DFT results

At the MACE-MPA-0 (machine-learned potential) level, GeSnO4 (space group Cmmm) shows a unit cell volume of 133.5 Å³ and a number of formula units Z of 2. According to r2SCAN meta-GGA, ZnPO3F (space group P-1) has a unit cell volume of 498.6 Å³ and a number of formula units Z of 6. According to HSE06 hybrid DFT, ordered Mg0.75Zn0.25SiN2 (space group C2) has a unit cell volume (32 atoms) of 334.3 Å³ and a volume per atom of 10.45 Å³. At the r2SCAN meta-GGA level, yttrium nickel platinum carbide (Y2NiPtC) (space group P4/mmm) shows a unit cell volume of 88.28 Å³ and a number of atoms in the cell of 5. At the PBE+D3(BJ) level, hafnium tin sulfide (HfSn3S8) (space group C2/m) shows a unit cell volume (Z = 2) of 538.4 Å³. At the r2SCAN+rVV10 level, K2Ho2PaSe6 (space group C2/m) shows a unit cell volume of 682.0 Å³ and a number of formula units Z of 2. At the HSE06 hybrid DFT level, TiRhPt (space group P63/mmc) shows a unit cell volume of 87.54 Å³, a number of atoms in the cell of 6 and a volume per atom of 14.59 Å³. According to WC, BAlN2 (space group P3m1) has a unit cell volume (4 atoms) of 33.08 Å³ and a volume per atom of 8.269 Å³. At the SevenNet-l3i5+D3(BJ) (machine-learned potential) level, ordered Hf0.5Zr0.5O2 (space group P2_1/c) shows a unit cell volume of 154.2 Å³, a number of atoms in the cell of 12 and a volume per atom of 12.85 Å³. At the GGA-PBE level, Ba5B2O6Te2 (space group P-6m2) shows a unit cell volume of 414.9 Å³ and a number of formula units Z of 1. At the revPBE level, scheelite-type zirconium germanate shows a unit cell volume (24 atoms) of 262.6 Å³. At the r2SCAN+rVV10 level, nickel zirconium bromide (NiZr19Br19) (space group R-3) shows a unit cell volume (hexagonal axes) of 5738 Å³ and a number of formula units Z of 6.